Simulation summary

1. Nb6Co7 μ phase: r²SCAN (remark: other calculations of this phase find no net moment) total magnetic moment per formula unit 10.17 μB